Simulation summary

## Al2MgSe4 (space group I-4, No. 82), neutral Mg vacancy defect, 35-atom cell
DD-r2SCANH results
calculated max. energy gap near EF: 3.068 eV
calculated occupied-unoccupied gap: 0.000 eV
net spin magnetisation per cell: 2 μ_B
largest on-site spin moment: 0.269 μ_B

## In2TeS (space group Pmn21), neutral S-on-In antisite (next to 1 In, 1 S and 2 Te), 32-atom cell
HSE06 results
calculated max. energy gap near EF: 0.655 eV
calculated occupied-unoccupied gap: 0.000 eV

## Pb2HfSnO6 (space group R3), Ga substituting for Pb (site 1 of 2), 1 in 6
HSE06 results
calculated max. energy gap near EF: 1.467 eV
calculated occupied-unoccupied gap: 1.467 eV
net spin magnetisation per cell: 1 μ_B
largest on-site spin moment: 0.429 μ_B

## Al3As7In4 (space group Imm2, No. 44)
SOGGA results
calculated max. energy gap near EF: 0.326 eV
calculated occupied-unoccupied gap: 0.326 eV

## BrCl3Fr (space group P1, No. 1), Cl-site I (site 5 of 6), 1 in 18
r2SCANh results
calculated max. energy gap near EF: 3.184 eV
calculated occupied-unoccupied gap: 3.184 eV

## calcium hexafluorotitanate (CaTiF6) (space group Fm-3m, No. 225), F-site O, 1 in 24
GGA-PBEsol results
calculated max. energy gap near EF: 3.388 eV
calculated occupied-unoccupied gap: 0.000 eV